First-principles data

According to DFT (PBE), HfCo3B2 (space group R-3m) has a conventional cell volume (hexagonal axes, 54 atoms) of 548.1 Å³.
At the DFT (PBE) level, WMoO6 (space group Pc) shows a conventional cell volume (16 atoms) of 230.3 Å³ and a volume per atom of 14.39 Å³.
At the r²SCAN+rVV10 level, Li3Sr2YbBiSb2 (space group Amm2, #38) shows a conventional cell volume of 486.9 Å³ and a number of formula units Z of 2.
According to r2SCAN meta-GGA, MgAgCu2 (space group P4/mmm, #123) has a conventional cell volume (Z = 1) of 57.86 Å³.